DFT results

[r²SCAN+U] Sr3Ti2TaO9 (strontium titanium tantalum oxide) (P-3m1, trigonal): mean Bader atomic volume of strontium = 15.9 Å^3, mean Bader atomic volume of titanium = 7.0 Å^3, mean Bader atomic volume of tantalum = 8.8 Å^3, mean Bader atomic volume of oxygen = 12.9 Å^3
[r²SCAN+rVV10] TlCdBrCl2 (Cmcm, orthorhombic): mean Bader atomic volume of thallium = 30.8 Å^3, mean Bader atomic volume of cadmium = 17.2 Å^3, mean Bader atomic volume of bromine = 33.3 Å^3, mean Bader atomic volume of chlorine = 31.4 Å^3
[r²SCAN] Ce2Ir7 intermetallic (R-3m, rhombohedral): mean Bader atomic volume of cerium = 18.0 Å^3, mean Bader atomic volume of iridium = 17.6 Å^3
[r²SCAN] ScZrRu2 (Fm-3m): mean Bader atomic volume of scandium = 9.9 Å^3, mean Bader atomic volume of zirconium = 13.2 Å^3, mean Bader atomic volume of ruthenium = 22.0 Å^3
[r²SCAN] Na3Cr3USe8 (sodium chromium uranium selenide) (R-3m, rhombohedral): mean Bader atomic volume of sodium = 9.7 Å^3, mean Bader atomic volume of chromium = 11.1 Å^3, mean Bader atomic volume of uranium = 19.8 Å^3, mean Bader atomic volume of selenium = 32.7 Å^3
[r²SCAN] ZrZn2Ga3 intermetallic (Cmmm, orthorhombic): mean Bader atomic volume of zirconium = 15.0 Å^3, mean Bader atomic volume of zinc = 14.9 Å^3, mean Bader atomic volume of gallium = 17.5 Å^3
[r²SCAN+U] BiCoSeO6 (P-31c, trigonal): mean Bader atomic volume of bismuth = 17.4 Å^3, mean Bader atomic volume of cobalt = 7.2 Å^3, mean Bader atomic volume of selenium = 6.4 Å^3, mean Bader atomic volume of oxygen = 12.2 Å^3
[r²SCAN] Y2NiPt2 intermetallic (Immm, orthorhombic): mean Bader atomic volume of yttrium = 15.3 Å^3, mean Bader atomic volume of nickel = 17.1 Å^3, mean Bader atomic volume of platinum = 25.6 Å^3
[r²SCAN] delta3-molybdenum mononitride: mean Bader atomic volume of molybdenum = 10.8 Å^3, mean Bader atomic volume of nitrogen = 9.3 Å^3
[r²SCAN+rVV10] C8H12Cl2N6O4 (C2/c): mean Bader atomic volume of carbon = 6.6 Å^3, mean Bader atomic volume of hydrogen = 2.6 Å^3, mean Bader atomic volume of oxygen = 15.9 Å^3, mean Bader atomic volume of nitrogen = 15.4 Å^3, mean Bader atomic volume of chlorine = 24.8 Å^3
[r²SCAN+rVV10] Cs2H2Te (C2/c, monoclinic): mean Bader atomic volume of cesium = 42.5 Å^3, mean Bader atomic volume of hydrogen = 11.2 Å^3, mean Bader atomic volume of tellurium = 63.9 Å^3
[r²SCAN] RuBe2 intermetallic (P6_3/mmc, hexagonal): mean Bader atomic volume of ruthenium = 19.1 Å^3, mean Bader atomic volume of beryllium = 2.3 Å^3
[r²SCAN] thorium oxysulfide (P4/nmm, tetragonal): mean Bader atomic volume of thorium = 17.9 Å^3, mean Bader atomic volume of oxygen = 11.4 Å^3, mean Bader atomic volume of sulfur = 24.2 Å^3
[r²SCAN] CsCaRhF6 (cesium calcium rhodium fluoride) (Imma, orthorhombic): mean Bader atomic volume of cesium = 41.2 Å^3, mean Bader atomic volume of calcium = 11.6 Å^3, mean Bader atomic volume of rhodium = 12.2 Å^3, mean Bader atomic volume of fluorine = 16.2 Å^3
[r²SCAN+U] ilmenite-type NiMnO3 (R-3): mean Bader atomic volume of nickel = 8.6 Å^3, mean Bader atomic volume of manganese = 6.6 Å^3, mean Bader atomic volume of oxygen = 10.7 Å^3
[r²SCAN+rVV10] Cs4Ag2BiSb (Amm2): mean Bader atomic volume of cesium = 41.3 Å^3, mean Bader atomic volume of silver = 34.2 Å^3, mean Bader atomic volume of bismuth = 51.3 Å^3, mean Bader atomic volume of antimony = 48.6 Å^3
[r²SCAN] KSrBe2(BO3)2F (P6_3/m, hexagonal): mean Bader atomic volume of potassium = 17.9 Å^3, mean Bader atomic volume of strontium = 16.5 Å^3, mean Bader atomic volume of beryllium = 1.4 Å^3, mean Bader atomic volume of boron = 1.7 Å^3, mean Bader atomic volume of oxygen = 15.7 Å^3, mean Bader atomic volume of fluorine = 13.7 Å^3
[r²SCAN+rVV10] Tl2AgBiCl6 (P21/c): mean Bader atomic volume of thallium = 30.9 Å^3, mean Bader atomic volume of silver = 18.7 Å^3, mean Bader atomic volume of bismuth = 20.0 Å^3, mean Bader atomic volume of chlorine = 30.2 Å^3
[r²SCAN+rVV10] C3H5NO2SZn (P2_12_12_1, orthorhombic): mean Bader atomic volume of nitrogen = 11.7 Å^3, mean Bader atomic volume of hydrogen = 4.5 Å^3, mean Bader atomic volume of zinc = 11.9 Å^3, mean Bader atomic volume of carbon = 6.5 Å^3, mean Bader atomic volume of oxygen = 15.7 Å^3, mean Bader atomic volume of sulfur = 24.2 Å^3
[r²SCAN] Dy3GaS6 (dysprosium gallium sulfide) (Cmc2_1, orthorhombic): mean Bader atomic volume of dysprosium = 15.8 Å^3, mean Bader atomic volume of gallium = 12.8 Å^3, mean Bader atomic volume of sulfur = 27.9 Å^3
[r²SCAN+rVV10] CsMgPdCl6 (cesium magnesium palladium chloride) (C2, monoclinic): mean Bader atomic volume of cesium = 38.5 Å^3, mean Bader atomic volume of magnesium = 5.4 Å^3, mean Bader atomic volume of palladium = 14.0 Å^3, mean Bader atomic volume of chlorine = 30.7 Å^3
[r²SCAN+rVV10] tin(II) phenylphosphonate (Cc, monoclinic): mean Bader atomic volume of tin = 25.5 Å^3, mean Bader atomic volume of hydrogen = 6.5 Å^3, mean Bader atomic volume of carbon = 11.5 Å^3, mean Bader atomic volume of phosphorus = 3.4 Å^3, mean Bader atomic volume of oxygen = 16.6 Å^3
[r²SCAN] La2MgAlN (lanthanum magnesium aluminum nitride) (P4/mmm, tetragonal): mean Bader atomic volume of lanthanum = 24.2 Å^3, mean Bader atomic volume of magnesium = 8.4 Å^3, mean Bader atomic volume of aluminum = 41.6 Å^3, mean Bader atomic volume of nitrogen = 18.0 Å^3
[r²SCAN] Mn2Al3Si (Fd-3m): mean Bader atomic volume of manganese = 17.5 Å^3, mean Bader atomic volume of aluminum = 10.5 Å^3, mean Bader atomic volume of silicon = 16.4 Å^3